Simulation summary

DFT-r2SCAN run on HfTi2Nb4Mo (space group R3m) finished: cell volume V (hexagonal axes) = 428.2 Å³, number of formula units Z = 3, volume per atom = 17.84 Å³
DFT (LDA) run on Ag5PdSn2 (space group I4/mmm) finished: cell volume V = 271.3 Å³, number of atoms in the cell = 16
DFT-r2SCAN run on ordered In0.375Ga0.125Al0.5Sb0.125As0.875 (space group Pm) finished: cell volume V (16 atoms) = 410.3 Å³
DFT-r2SCAN run on V2MoRu (space group F-43m) finished: cell volume V = 223.2 Å³, number of atoms in the cell = 16